Simulation summary

crystal  symmetry  method  result
CdHgS2  P3m1  LDA  unit cell volume 98.66 Å³; number of atoms in the cell 4
Co2Au2O5  P-1  r²SCAN+U  unit-cell volume 237.4 Å³; number of atoms in the cell 18